PET-OMat-S (machine-learned potential) gives La2RhPdB2N2 (C222) a cell volume of 689.5 Å³ and a number of formula units Z of 6.

MACE-MPA-0 (machine-learned potential) gives cubic BaF2 (Fm-3m) a cell volume of 250.3 Å³ and a number of formula units Z of 4.